DFT results

At the r²SCAN + SOC level, InAgSe2 (R3m, #160) (remark: The undoped crystal's own electrons and holes change the coefficient by 10 μV/K or more up to 10²⁰ per cm³ at 300 K, up to 10²¹ at 600 K and up to 10²¹ at 900 K, and the second set's often at heavier doping and lower temperature too. Those values, of which some even have their sign reversed, hang on the overlap, and on giving electrons and holes the same relaxation time. r2SCAN can close a real gap. HSE06 gives these bands no gap) shows a thermopower S (undoped, a direction, 300 K) of -27 μV K⁻¹, a thermopower S (undoped, a direction, 600 K) of -18 μV K⁻¹, a thermopower S (undoped, a direction, 900 K) of -10 μV K⁻¹, an intrinsic Scc(300 K) of -72 μV K⁻¹, an intrinsic Scc(600 K) of -77 μV K⁻¹ and an intrinsic Scc(900 K) of -74 μV K⁻¹.
At the r²SCAN+rVV10 level, PbIBr (Pnma) shows a Pb 6s electron count per atom (filled states) of 2.0, a centre of gravity of the occupied Pb 6s states with respect to the top of the valence band of -6.88 eV, a Pb 6p electron count per atom (filled states) of 1.5, an I 5p electron count per atom (filled states) of 5.3, a centre of gravity of the occupied I 5p states with respect to the top of the valence band of -1.19 eV and a Br 4p electron count per atom (filled states) of 5.4.
At the GGA-PBEsol level, InScY2N4 (Cmmm, #65) ((001) plane strained biaxially by +1.2%) shows a mean atomic volume of 13.4 Å³ per atom.
At the r²SCAN level, Cu3NiLa2Si4 (P-4m2, #115) shows a Cu 3d electron count per atom (filled states) of 9.7, a centre of gravity of the occupied Cu 3d states with respect to the Fermi energy of -3.60 eV, a Si 3p electron count per atom (filled states) of 3.1 and a centre of gravity of the occupied Si 3p states with respect to the Fermi energy of -3.21 eV.
At the r²SCAN level, Ba2Sr3Al9 (R-3m) shows a Ba 5p electron count per atom (filled states) of 5.9, a centre of gravity of the occupied Ba 5p states with respect to the Fermi energy of -13.64 eV, an Al 3p electron count per atom (filled states) of 2.5 and a centre of gravity of the occupied Al 3p states with respect to the Fermi energy of -2.28 eV.
At the r²SCAN+U level, the NiCu2O3 (1 0 0) surface (Pmmn, #59) shows a γ_surf of 1.16 J/m^2.
According to HSE06 + SOC, the MgSe/Zn0.625Mg0.375Se0.8125Te0.1875 interface on a (001) InP substrate has a CBO (Zn0.625Mg0.375Se0.8125Te0.1875 − MgSe) of -0.333 eV, a VBO (MgSe − Zn0.625Mg0.375Se0.8125Te0.1875) of -0.878 eV, a computed band gap of MgSe of 3.524 eV and a computed band gap of Zn0.625Mg0.375Se0.8125Te0.1875 of 2.312 eV.
According to r²SCAN, AgGaSiS4 (I-4) (remark: signs depend on the cell's orientation) has a Pockels tensor component r41 of 3.47 pm/V, a Pockels tensor component r63 of 2.77 pm/V, a Pockels tensor component r13 of -1.55 pm/V and a Pockels tensor component r51 of -1.39 pm/V.
At the r²SCAN level, OsTa2B2 (P4/mnc, #128) shows an average Bader volume per Ta atom of 11.7 Å³, an average Bader volume per Os atom of 17.1 Å³ and an average Bader volume per B atom of 9.4 Å³.
At the r²SCAN level, Zn2PbSrO2S2 (P3m1, #156) shows a ΔEf of -1.56 eV atom⁻¹.
According to r²SCAN+rVV10, GaSb (P4/nmm, #129) has an exfoliation energy of 24.5 meV Å⁻² and an exfoliation energy per unit area without the van der Waals term of 8.5 meV Å⁻².
At the r²SCAN+U+rVV10 level, V3SBr4Cl3 (Cm, #8) shows a hole DOS mass mdh of 5.8 m0, a valence band effective density of states Nv at 300 K of 3.5e+20 per cm³ and an energy separation to the next valence band of the same spin of 0.01 eV.
At the r²SCAN level, PdF4 (Fdd2, #43) shows a largest ωLO among the polar modes of 687 cm⁻¹.
At the r²SCAN+U level, MnV3O8 (C2) shows an energy separation to the next valence band of the same spin of 1.22 eV.
According to r²SCAN, LaY2Mg3Ir2Pt (Amm2) has a La 5d electron count per atom (filled states) of 2.5, a centre of gravity of the occupied La 5d states with respect to the Fermi energy of -2.59 eV, a La 4f electron count per atom (filled states) of 0.2, a centre of gravity of the occupied La 4f states with respect to the Fermi energy of -1.89 eV, an Y 4d electron count per atom (filled states) of 2.1 and a centre of gravity of the occupied Y 4d states with respect to the Fermi energy of -2.51 eV.
According to r²SCAN, GeO2 (I-4m2, #119) (remark: signs depend on the cell's orientation) has a piezoelectric stress constant (e15) of -0.22 C/m² and a piezoelectric stress constant (e31) of -0.06 C/m².